1. HoWB4 in Pbam: r2SCAN mean on site force constant (Ho) 202 N/m, mean on site force constant (W) 434 N/m, mean on site force constant (B) 258 N/m
2. SrSc(BO3)2 in R-3: r2SCAN mean on site force constant (Sr) 72 N/m, mean on site force constant (Sc) 137 N/m, mean on site force constant (B) 533 N/m, mean on site force constant (O) 274 N/m
3. Mg2Cd3TeS4 in I-4m2: r2SCAN+rVV10 mean on site force constant (Mg) 106 N/m, mean on site force constant (Cd) 93 N/m, mean on site force constant (Te) 123 N/m, mean on site force constant (S) 122 N/m
4. SrB4O7 in Pmn21: r2SCAN mean on site force constant (Sr) 106 N/m, mean on site force constant (B) 510 N/m, mean on site force constant (O) 419 N/m